* Pd3PtGe4 (Pm): DFT (PBEsol) unit-cell volume 127.3 Å³, number of formula units Z 1
* NaZnSiO2(BO3) (I4): DFT (r2SCAN) unit-cell volume 964.1 Å³, number of formula units Z 8
* Co5SnAs2 (Immm): DFT (r2SCAN) unit-cell volume (Z = 2) 213.1 Å³
* Co4Ni (Immm): DFT (PBEsol) unit-cell volume 103.6 Å³, number of formula units Z 2
* Ta4W (R-3m): DFT (r2SCAN) unit-cell volume (hexagonal axes, Z = 3) 263.1 Å³, volume per atom 17.54 Å³
* Ta2Cr (I4/mmm): DFT (r2SCAN) unit-cell volume 95.22 Å³, number of atoms in the cell 6
* famatinite-type Cu3SbSe4: HSE06+D3 unit-cell volume 348.0 Å³, number of atoms in the cell 16
* double perovskite Ca2TiSiO6: PET-OMAD-S (machine-learned potential) unit-cell volume (Z = 4) 405.5 Å³
* Na4UO5 (I4/m): SOGGA11 unit-cell volume (20 atoms) 299.3 Å³, volume per atom 14.97 Å³
* TiSiCN (P4/mmm): DFT (PBEsol) unit-cell volume 36.83 Å³, number of atoms in the cell 4
* Sc4BiS3 (I4/mmm): DFT (r2SCAN) unit-cell volume 325.9 Å³, number of atoms in the cell 16
* AcFePoO6 (P-31c): r2SCAN+U unit-cell volume 269.8 Å³, number of atoms in the cell 18
* LaAu2ZnSn (P4/nmm): MACE-MPA-0 (machine-learned potential) (remark: doubtful: it relaxed to a cell whose proportions differ from the given one's by over 8%) unit-cell volume 230.0 Å³, number of atoms in the cell 10
* Hf4AuC2As (P-6m2): SCAN unit-cell volume (Z = 1) 126.7 Å³
* Au3Si4P4H (R3m): DFT (r2SCAN) unit-cell volume (hexagonal axes, 36 atoms) 730.8 Å³, volume per atom 20.30 Å³
* TlNbO4 (P2/c): HSE12s+SOC unit-cell volume 149.7 Å³, number of atoms in the cell 12